DFT results

Na2GeBr2Cl2 (Cmmm), +3% uniaxial strain along [010] by r2SCAN meta-GGA -> longest Br–neighbour distance in the first coordination sphere 3.063 Å, avg. transverse strain εT -0.461 %